Calculated properties

With PBEsol+DMFT, we obtain for Ni<sub>5</sub>Cu<sub>2</sub>Au<sub>2</sub> intermetallic (space group Immm) (+1% biaxial strain parallel to (001)) a Sommerfeld parameter γ of 77.067 mJ/(mol K²).